[DFT-r2SCAN] Al5Co2 [P63/mmc]: gravimetric heat capacity (T = 300 K) = 0.609 J/g·K, electronic specific heat Cel = 0.7 J/(mol K)
[DFT-r2SCAN] Au2YSi2 [I4/mmm]: gravimetric heat capacity (T = 300 K) = 0.224 J/g·K, electronic specific heat Cel = 1.0 J/(mol K)
[DFT-r2SCAN] Zr8C4O [P-4m2]: gravimetric heat capacity (T = 300 K) = 0.346 J/g·K, electronic specific heat Cel = 4 J/(mol K)
[DFT-r2SCAN] Ni5Hf [F-43m]: gravimetric heat capacity (T = 300 K) = 0.306 J/g·K, electronic specific heat Cel = 3.6 J/(mol K)
[DFT-r2SCAN] BiTi2 [I4/mmm]: gravimetric heat capacity (T = 300 K) = 0.239 J/g·K, electronic specific heat Cel = 1.2 J/(mol K)
[DFT-r2SCAN] Sn7Ru3 [Im-3m]: gravimetric heat capacity (T = 300 K) = 0.218 J/g·K, electronic specific heat Cel = 3 J/(mol K)
[DFT-r2SCAN] η-carbide Co6W6C: gravimetric heat capacity (T = 300 K) = 0.206 J/g·K, electronic specific heat Cel = 8 J/(mol K)
[DFT-r2SCAN] L10-ordered GaMn: gravimetric heat capacity (T = 300 K) = 0.392 J/g·K, electronic specific heat Cel = 0.6 J/(mol K)